Simulation summary

1. rhombohedral Rb2MnZr3S8 (R3m): r2SCAN+rVV10 cell volume V (hexagonal axes, 42 atoms) 1168 Å³, volume per atom 27.81 Å³
2. tetragonal CsSrP (P4/nmm): SCAN cell volume V 233.2 Å³, number of formula units Z 2, volume per atom 38.87 Å³